{"compound": "AgCu2PTe4", "space_group": "No. 39", "method": "r²SCAN", "cell volume (32 atoms) [Å³]": 865.1, "volume per atom [Å³]": 27.03}
{"compound": "MgNH", "space_group": "No. 129", "method": "r²SCAN+rVV10", "cell volume (Z = 2) [Å³]": 63.96}
{"compound": "Ca4LaPd3", "space_group": "No. 140", "method": "r²SCAN", "cell volume [Å³]": 853.8, "number of formula units Z": 4}
{"compound": "rutile PdF2", "method": "HSE06", "cell volume (6 atoms) [Å³]": 85.26}
{"compound": "ZrC", "space_group": "No. 194", "method": "PET-OMAD-S (machine-learned potential)", "cell volume (4 atoms) [Å³]": 50.74}
{"compound": "KNCO", "space_group": "No. 160", "method": "vdW-DF2", "cell volume (hexagonal axes, 12 atoms) [Å³]": 239.4, "volume per atom [Å³]": 19.95}
{"compound": "tetragonal Lu2Ge2O7", "method": "r²SCAN", "cell volume (Z = 4) [Å³]": 553.5}
{"compound": "Na2Zn2O3", "space_group": "P21/c", "method": "r²SCAN", "cell volume [Å³]": 177.7, "number of atoms in the cell": 14}
{"compound": "Co7Ni", "space_group": "No. 225", "method": "r²SCAN", "cell volume (32 atoms) [Å³]": 344.3}
{"compound": "BaZnOSe", "space_group": "No. 156", "method": "PET-MAD-S 1.6 (machine-learned potential)", "cell volume (4 atoms) [Å³]": 90.81}
{"compound": "PdAl2", "space_group": "No. 225", "method": "r²SCAN", "cell volume [Å³]": 205.6, "number of formula units Z": 4}
{"compound": "hexagonal LiO", "space_group": "P63/mmc", "method": "PET-OMAD-S+D3(BJ) (machine-learned potential)", "cell volume (8 atoms) [Å³]": 61.08}
{"compound": "LiGaO2", "space_group": "P41212", "method": "GGA-PBEsol", "cell volume (16 atoms) [Å³]": 179.4}
{"compound": "GeSi5", "space_group": "Imm2", "method": "CHGNet 0.3.0 (machine-learned potential)", "cell volume [Å³]": 251.6, "number of formula units Z": 2, "volume per atom [Å³]": 20.96}
{"compound": "Ga7NSb6", "space_group": "No. 119", "method": "r²SCAN", "cell volume [Å³]": 720.4, "number of formula units Z": 2}
{"compound": "Cu8B24S13", "space_group": "P1", "method": "r²SCANh", "cell volume [Å³]": 563.4, "number of formula units Z": 1}
{"compound": "HoTcAl", "space_group": "No. 74", "method": "r²SCAN", "cell volume (Z = 4) [Å³]": 221.9, "volume per atom [Å³]": 18.49}
{"compound": "YPt3B2", "space_group": "No. 191", "method": "GGA-PBEsol", "cell volume [Å³]": 82.95, "number of atoms in the cell": 6}
{"compound": "CaPtGe2", "space_group": "No. 166", "method": "GGA-PBEsol", "cell volume (hexagonal axes) [Å³]": 234.8, "number of formula units Z": 3}
{"compound": "W", "space_group": "No. 229", "method": "HSE06+D3", "cell volume [Å³]": 30.66, "number of atoms in the cell": 2, "volume per atom [Å³]": 15.33}
{"compound": "KNaSe", "space_group": "No. 129", "method": "GAM", "cell volume (Z = 2) [Å³]": 184.9}
{"compound": "α-CdSO4", "space_group": "Pmn21", "method": "GGA-PBEsol", "cell volume [Å³]": 147.2, "number of atoms in the cell": 12}
{"compound": "hexagonal CdS", "method": "r²SCAN", "cell volume [Å³]": 101.6, "number of atoms in the cell": 4, "volume per atom [Å³]": 25.40}
{"compound": "BaHSeBr", "space_group": "No. 186", "method": "GGA-PBEsol", "cell volume [Å³]": 234.9, "number of atoms in the cell": 8}